Crystal, Space group, Method, Result
CdC₅ONH₅Cl₂, "C2/c, monoclinic", r2SCAN+rVV10, number of electrons in occupied 2p states per N atom 3.6; occupied N 2p band center relative to the valence band maximum -6.71 eV; number of electrons in occupied 1s states per H atom 0.6; occupied H 1s band center relative to the valence band maximum -6.26 eV; number of electrons in occupied 4d states per Cd atom 10; occupied Cd 4d band center relative to the valence band maximum -6.82 eV
ordered BaAu₂In₀.₅Ga₁.₅, "P-4m2, tetragonal", r2SCAN meta-GGA, number of electrons in occupied 5p states per Ba atom 6.0; EF-referenced center of mass of the occupied Ba 5p partial DOS -13.62 eV; number of electrons in occupied 5d states per Au atom 9.6; EF-referenced center of mass of the occupied Au 5d partial DOS -4.85 eV; number of electrons in occupied 5s states per In atom 1.4; EF-referenced center of mass of the occupied In 5s partial DOS -5.37 eV
SbNSe, "P2₁/c, monoclinic", r2SCAN+rVV10, number of electrons in occupied 4p states per Se atom 4.4; occupied Se 4p band center relative to the valence band maximum -2.55 eV
Ti₂PdZn₃ intermetallic, "Cmmm, orthorhombic", r2SCAN meta-GGA, number of electrons in occupied 3d states per Ti atom 3.2; EF-referenced center of mass of the occupied Ti 3d partial DOS -1.64 eV; number of electrons in occupied 4d states per Pd atom 9.5; EF-referenced center of mass of the occupied Pd 4d partial DOS -3.47 eV; number of electrons in occupied 3d states per Zn atom 9.9; EF-referenced center of mass of the occupied Zn 3d partial DOS -7.44 eV
KZnVCl6, C2/c, r2SCAN+U+rVV10, number of electrons in occupied 3p states per K atom 6.0; occupied K 3p band center relative to the valence band maximum -11.94 eV; number of electrons in occupied 3d states per Zn atom 10; occupied Zn 3d band center relative to the valence band maximum -5.51 eV; number of electrons in occupied 3d states per V atom 3.4; occupied V 3d band center relative to the valence band maximum -1.76 eV
sodium copper palladium oxide Na₂CuPd₂O₆, "C2/m, monoclinic", r2SCAN+U, number of electrons in occupied 3d states per Cu atom 9.2; occupied Cu 3d band center relative to the valence band maximum -3.39 eV; number of electrons in occupied 4d states per Pd atom 7.9; occupied Pd 4d band center relative to the valence band maximum -3.92 eV; number of electrons in occupied 2p states per O atom 5.0; occupied O 2p band center relative to the valence band maximum -3.21 eV
calcium platinum indium germanide Ca₂Pt₂In₃Ge, "Cm, monoclinic", r2SCAN meta-GGA, number of electrons in occupied 5d states per Pt atom 9.1; EF-referenced center of mass of the occupied Pt 5d partial DOS -3.48 eV; number of electrons in occupied 5s states per In atom 1.2; EF-referenced center of mass of the occupied In 5s partial DOS -5.83 eV; number of electrons in occupied 5p states per In atom 2.4; EF-referenced center of mass of the occupied In 5p partial DOS -3.00 eV
YbH₂P₂O₇, "C2/c, monoclinic", r2SCAN meta-GGA, number of electrons in occupied 3p states per P atom 0.8; EF-referenced center of mass of the occupied P 3p partial DOS -10.25 eV; number of electrons in occupied 2p states per O atom 4.3; EF-referenced center of mass of the occupied O 2p partial DOS -8.42 eV
TlHgIBr₂, "P2₁/m, monoclinic", r2SCAN+rVV10, number of electrons in occupied 6s states per Tl atom 2.0; occupied Tl 6s band center relative to the valence band maximum -3.66 eV; number of electrons in occupied 6p states per Tl atom 0.9; number of electrons in occupied 5d states per Hg atom 10; occupied Hg 5d band center relative to the valence band maximum -5.91 eV; number of electrons in occupied 5p states per I atom 5.3
C₂₀H₁₄CdN₁₆S₂, "P-1, triclinic", r2SCAN+rVV10, number of electrons in occupied 1s states per H atom 0.7; occupied H 1s band center relative to the valence band maximum -6.96 eV; number of electrons in occupied 3p states per S atom 4.4; occupied S 3p band center relative to the valence band maximum -1.41 eV
Zr5Mn7, P-1, r2SCAN meta-GGA, number of electrons in occupied 4d states per Zr atom 3.3; EF-referenced center of mass of the occupied Zr 4d partial DOS -1.57 eV; number of electrons in occupied 3d states per Mn atom 5.6; EF-referenced center of mass of the occupied Mn 3d partial DOS -2.86 eV
C₁₀H₁₀Cl₂N₂, "C2/c, monoclinic", r2SCAN+rVV10, number of electrons in occupied 3p states per Cl atom 5.7; occupied Cl 3p band center relative to the valence band maximum -0.34 eV
Ca3ZnO4, Cmmm, r2SCAN meta-GGA, number of electrons in occupied 3d states per Zn atom 10; occupied Zn 3d band center relative to the valence band maximum -4.56 eV; number of electrons in occupied 2p states per O atom 5.4; occupied O 2p band center relative to the valence band maximum -1.22 eV
cobalt iron oxide Co₃FeO₈, "Cc, monoclinic", r2SCAN+U, number of electrons in occupied 3d states per Co atom 6.9; occupied Co 3d band center relative to the valence band maximum -3.63 eV; number of electrons in occupied 3d states per Fe atom 5.6; occupied Fe 3d band center relative to the valence band maximum -6.00 eV; number of electrons in occupied 2p states per O atom 4.8; occupied O 2p band center relative to the valence band maximum -3.32 eV
ZrNiZn₅ intermetallic, "P4/mmm, tetragonal", r2SCAN meta-GGA, number of electrons in occupied 4d states per Zr atom 4.0; EF-referenced center of mass of the occupied Zr 4d partial DOS -1.77 eV; number of electrons in occupied 3d states per Ni atom 9.1; EF-referenced center of mass of the occupied Ni 3d partial DOS -1.78 eV; number of electrons in occupied 3d states per Zn atom 10; EF-referenced center of mass of the occupied Zn 3d partial DOS -7.12 eV
Ag₄Zn₂In intermetallic, "P1, triclinic", r2SCAN meta-GGA, number of electrons in occupied 4d states per Ag atom 9.8; EF-referenced center of mass of the occupied Ag 4d partial DOS -5.17 eV; number of electrons in occupied 3d states per Zn atom 10; EF-referenced center of mass of the occupied Zn 3d partial DOS -7.72 eV; number of electrons in occupied 5s states per In atom 1.5; EF-referenced center of mass of the occupied In 5s partial DOS -5.98 eV